DFT results

[r²SCAN] cerium iridium silicide (CeIr₃Si₂) (Imma, no. 74): nearest neighbours (Ir–Si) = 2.43 Å, nearest neighbours (Ce–Ir) = 3.15 Å